Calculated properties

Crystal & Symmetry & Functional & Re ε$_r$ at 633 nm wavelength & Imaginary part of the relative permittivity at 633 nm \\
\hline
HfCoSi$_2$ & Immm, orthorhombic & DFT (r2SCAN) & 10 & 17 \\
TaPdPt & Ama2, orthorhombic & DFT (r2SCAN) & 20 & 14 \\
FeNiRh2 & I4/mmm & DFT (r2SCAN) & -20 & 38 \\
TaNb$_4$Pt & P2$_1$/m, monoclinic & DFT (r2SCAN) & -11 & 28 \\
Pr$_2$Co$_2$I & P6$_3$/mmc, hexagonal & r2SCAN+rVV10 & 7.2 & 17 \\
Ca3Zn2Ge4 & C2/m & DFT (r2SCAN) & 13 & 19 \\
ScMg4 & I4/m & DFT (r2SCAN) & -7.0 & 19 \\
YScAu$_4$ & P4/mmm, tetragonal & DFT (r2SCAN) & 2.3 & 25 \\
V$_2$MnCo$_3$Ga$_2$ & Pn-3m, cubic & DFT (r2SCAN) & 23 & 25 \\
ZnAl & R-3m, rhombohedral & DFT (r2SCAN) & -23 & 32 \\
Ba$_3$Pt$_2$Bi$_4$ & C2/m, monoclinic & r2SCAN+rVV10 & 4.2 & 17 \\
SrRuRhP$_2$ & I-4m2, tetragonal & DFT (r2SCAN) & 3.1 & 14 \\
Ni$_6$Ge$_2$P & P-62m, hexagonal & DFT (r2SCAN) & -4.5 & 25 \\
Mg$_3$TiIr$_4$ & P4/mmm, tetragonal & DFT (r2SCAN) & 6.6 & 24 \\
La2Ru3 & Fdd2 & DFT (r2SCAN) & 3.1 & 31 \\
Zr$_4$SbAsP$_2$ & P-6m2, hexagonal & DFT (r2SCAN) & 3.6 & 18 \\
CaCu$_4$Al$_8$ & I4/mmm, tetragonal & DFT (r2SCAN) & -4.7 & 39 \\
Hf$_2$ZrZn & P4/mmm, tetragonal & DFT (r2SCAN) & -1.7 & 24 \\
Zr$_4$C$_2$BiAs & P-6m2, hexagonal & DFT (r2SCAN) & -2.3 & 16 \\
LaCuAs$_2$ & Fmm2, orthorhombic & DFT (r2SCAN) & 12 & 14 \\
Nb$_{14}$RhIr & Cmmm, orthorhombic & DFT (r2SCAN) & -12 & 28 \\
Ba$_2$AgBiO$_6$ & Fm-3m, cubic & DFT (r2SCAN) & -0.56 & 6.5 \\
ZnIn3 & Pnma & DFT (r2SCAN) & -40 & 18 \\
PaCoAl & P-62m, hexagonal & DFT (r2SCAN) & 9.8 & 30 \\